First-principles data

With DFT (r2SCAN), we obtain for BaNiSi in Cmce an avg. Bader vol. (Ba) of 28.4 Å³, an avg. Bader vol. (Ni) of 20.1 Å³ and an avg. Bader vol. (Si) of 24.3 Å³.
Calculations on CaPtCl6 in C2/c with r2SCAN+rVV10 yield an avg. Bader vol. (Ca) of 14.1 Å³, an avg. Bader vol. (Pt) of 14.1 Å³ and an avg. Bader vol. (Cl) of 27.2 Å³.
With DFT (r2SCAN), we obtain for PZT 60/40 in Cmm2 an avg. Bader vol. (Pb) of 20.7 Å³, an avg. Bader vol. (Zr) of 10.1 Å³, an avg. Bader vol. (Ti) of 7.2 Å³ and an avg. Bader vol. (O) of 13.3 Å³.
With r2SCAN+U, we obtain for PuZnRbF₆ in Imma an avg. Bader vol. (Rb) of 26.7 Å³, an avg. Bader vol. (Zn) of 9.0 Å³, an avg. Bader vol. (Pu) of 18.2 Å³ and an avg. Bader vol. (F) of 15.2 Å³.